O₂Sn in Pbcn, #60
functional: r2SCAN
unit cell volume (Z = 12): 432.4 Å³
volume per atom: 12.01 Å³

Al₄Ti in I4/m, #87
functional: optB88-vdW
unit cell volume: 163.1 Å³
number of atoms in the cell: 10

W
functional: LAK
unit cell volume: 32.76 Å³
number of atoms in the cell: 2
volume per atom: 16.38 Å³

S₃SeSn₂ in Pmn2₁, #31
functional: rVV10
unit cell volume (12 atoms): 295.2 Å³
volume per atom: 24.60 Å³

AgIr₂S₄ in C2/m, #12
functional: HSE06
unit cell volume (28 atoms): 472.9 Å³

C₂Sr-II in C2/c, #15
functional: MACE-MPA-0+D3(BJ) (machine-learned potential)
unit cell volume (Z = 4): 226.2 Å³

ZrAs in Fm-3m
functional: rVV10
unit cell volume (8 atoms): 167.8 Å³

PbFe2O3 in P21/m
functional: PBE+U
unit cell volume (12 atoms): 207.6 Å³

Li₂MgO₄Si in I4̄2m, #121
functional: r2SCAN
unit cell volume: 161.0 Å³
number of formula units Z: 2

BaSi3O7 in C2
functional: r2SCAN
unit cell volume: 306.2 Å³
number of atoms in the cell: 22
volume per atom: 13.92 Å³

Au₃K₂RbSb₂ in R3m, #160
functional: r2SCAN+D3(BJ)
unit cell volume (hexagonal axes): 736.3 Å³
number of formula units Z: 3

Hf₃N₄ in Pnma, #62
functional: HSEsol+SOC
unit cell volume (28 atoms): 330.7 Å³

Cu₂HgPbTe₄ in I4̄2m, #121
functional: r2SCAN
unit cell volume (Z = 2): 498.5 Å³

IrO₄Sn in Cmmm, #65
functional: r2SCAN
unit cell volume (12 atoms): 137.6 Å³
volume per atom: 11.47 Å³

BaZn2Sb2 in P-3m1
functional: PBEsol
unit cell volume (5 atoms): 140.5 Å³

CoGeMg in P4/nmm, #129
functional: PBEsol
unit cell volume (Z = 2): 90.36 Å³